First-principles data

According to r2SCAN, from the elastic constants, rhombohedral MgHfO$_{3}$ in R3c, No. 161 has a compressional wave speed in the polycrystal of 6.43 km/s, a transverse elastic wave velocity v$_{t}$ of the polycrystalline material of 3.66 km/s and a Debye temperature (T$_{D}$) derived from the elastic tensor of 538 K.